Simulation summary

formula, symmetry, case, theory, remark, result
"a-HfO₂ covered by largely disordered RuZr, interfacial oxygen 4.5 nm⁻²", -, -, r2SCAN meta-GGA, a learned potential made the glass, work function of the separated electrode 4.000 eV
monoclinic AgTeS₂Br, P2₁/m, -, r2SCAN+rVV10, -, D(E_F) with spin-orbit interaction 0.05 per eV per atom
CdSn₅O₆, -, "isolated sheet, +0.8% in-plane biaxial strain", DFT (PBEsol), doubtful, ionisation energy 4.85 eV
tetragonal BaMg₄Sn₂, P4₂/mnm, -, r2SCAN meta-GGA, -, shear modulus 23.8 GPa; Young's modulus of elasticity 59.7 GPa; Poisson's ratio 0.25; calculated density 4.06 g cm⁻³; bulk modulus B 40.5 GPa; universal anisotropy factor A_U 0.20